* GaB2N2P (I-4m2, #119): MACE-MPA-0 (machine-learned potential) arithmetic mean of the Voigt and Reuss shear moduli 90.80 GPa, polycrystalline Young's modulus (Hill) 230.9 GPa, elastic stiffness c11 312.5 GPa, elastic stiffness c12 26.70 GPa, elastic stiffness c13 148.8 GPa, elastic stiffness c33 260.2 GPa
* KW2O6 (P4/mmm, #123): PBEsol ΔHf -2.25 eV per atom
* Rb2Fe4O9 (R-3m, #166): r2SCAN crystal density 3.67 g/cm3, cohesive energy 4.46 eV per atom, Fermi-level density of states 0.36 per eV per atom
* orthorhombic TlF (Pbcm, #57): optB86b-vdW crystal density 8.63 g/cm3, formation energy with respect to competing phases -212 meV atom⁻¹ [expt.: density 8.36 g/cm³ (orthorhombic)]
* ScRh4Ir (C2/m, #12): r2SCAN ΔHf -0.39 eV per atom
* MgAl2Te4 (I-42m, #121): r²SCAN+rVV10 crystal density 4.37 g/cm3, formation energy with respect to competing phases 17 meV atom⁻¹, cohesive energy 3.43 eV per atom
* niobium-doped MoSe2 with a dopant concentration of 10^20.6 cm⁻³, grown at 800 °C and anion share 0.3: r²SCAN log10 of the hole concentration in cm⁻³ 20.60, acceptor ionization energy EA 0.0840 eV, chemical potential excess over saturation -0.0881 eV
* RuBe (Pm-3m, #221): PBE crystal density 8.47 g/cm3, formation energy with respect to competing phases 81 meV atom⁻¹, cohesive energy 5.40 eV per atom, Fermi-level density of states 0.95 per eV per atom
* BiAsPoS2 (P21/c, #14): r2SCAN volume 29.5 Å³ per atom
* LiInS2 (P-4m2, #115): the Wannier-Mott model (on r²SCAN's masses and permittivity) a_exc (Wannier-Mott) 14.2 Å, excitonic binding energy EB from the Mott–Wannier model 0.108 eV
* ZrTa2C3 (P-3m1): r²SCAN+rVV10 (remark: doubtful: it includes the strain energy of another functional's geometry) ΔHf -0.88 eV per atom
* KNa2NiSi3 (Cmcm, #63): r²SCAN+rVV10 net magnetic moment μ 0.00 μB/atom
* CsCa2Br5 (I4/mcm, #140): r²SCAN+rVV10 volume 31.5 Å³ per atom
* Hf2NiRh4Pt (P4/mmm): r2SCAN maximum atomic magnetic moment μ_max 0.56 Bohr magnetons, μ0M 0.00 T, Fermi-level spin polarization magnitude 0.0 %, energetic preference for ferromagnetism over the lowest-lying alternative ordering -11 meV per magnetic atom
* zincite (ZnO): r²SCAN+rVV10 calculated Eg^dir 1.19 eV [expt.: band gap 3.37 eV (300 K)]
* NaMnWBr6 (P312): r²SCAN+U crystal density 5.02 g/cm3, formation energy with respect to competing phases 87 meV atom⁻¹
* NaInTe2 (I-42d, #122): r²SCAN+rVV10 calculated band gap Eg 1.75 eV
* CdNi2O4 (Imma, #74): r²SCAN+U crystal density 6.34 g/cm3, formation energy with respect to competing phases 34 meV atom⁻¹, Fermi-level density of states 0.40 per eV per atom
* LiMg2InTe4 (Cmc21): r²SCAN+rVV10 crystal density 4.28 g/cm3, cohesive energy 3.12 eV per atom
* pilsenite (Bi4Te3): rev-vdW-DF2 crystal density 8.34 g/cm3, Fermi-level density of states 0.05 per eV per atom [expt.: density 8.45 g/cm³ (pilsenite)]
* Li2BeSiO4 (I-4, #82): r2SCAN crystal density 2.72 g/cm3, formation energy with respect to competing phases 18 meV atom⁻¹, cohesive energy 5.69 eV per atom [expt.: Li2BeSiO4 (liberite, Pc): density 2.688 g/cm³]
* RbRh2As2 (I4/mmm, #139): r²SCAN+rVV10 crystal density 6.63 g/cm3, formation energy with respect to competing phases -124 meV atom⁻¹, cohesive energy 4.41 eV per atom, Fermi-level density of states 0.29 per eV per atom
* KAgO (P42/mmc, #131): r2SCAN ΔHf -0.81 eV per atom
* TaNS2F6 (R-3): HSE06 net magnetic moment μ 0.00 μB/atom
* RhPtIr2 (P4/mmm, #123): r2SCAN N(E) within ~0.2 eV of EF 1.065 states/eV per atom, ⟨vF⟩ 4.854 10⁵ m/s
* NaCl-type SrSe, under biaxial strain of +1.5% in the (001) plane: PBEsol lowest Γ-point phonon frequency excluding acoustic modes (imaginary reported as negative) 122.0 cm⁻¹, Tr(κL)/3 at 300 K 11.74 W/m-K, lattice thermal conductivity perpendicular to the c axis at 300 K 10.70 W/m-K, κph ∥ c at 300 K 13.83 W/m-K, average κL at 300 K (isotopically pure) 12.39 W/m-K
* (100)-oriented ZnSnO3 surface (C2/m, #12), film 6.3 angstroms in thickness: PBE surface electron affinity 5.61 eV
* LaCd2SbO6 (P42/n, #86): r2SCAN volume 13.4 Å³ per atom
* YCo4P2 (P42/mnm), double counting: fixed, kelvin: 600: PBEsol+DMFT at 600 K with a fixed double counting, paramagnetic calculated paramagnetic-phase band gap from dynamical mean-field theory 0.0 eV, DMFT quasiparticle mass enhancement m*/mb 1.6, DMFT Sommerfeld coefficient per mole of formula units 32.5 mJ/(mol K²), largest long-lived local moment along one axis in paramagnetic DMFT 0.3 Bohr magnetons, largest unscreened (instantaneous) local moment along one axis within DMFT 1.47 Bohr magnetons
* Co5B2P (I4/mcm): PBEsol crystal density 8.16 g/cm3, Fermi-level density of states 0.93 per eV per atom
* Li2NiCoO4 (P2/m, #10): r²SCAN+U volume 8.2 Å³ per atom
* CePdCdIn (F-43m): PBE net magnetic moment μ 0.00 μB/atom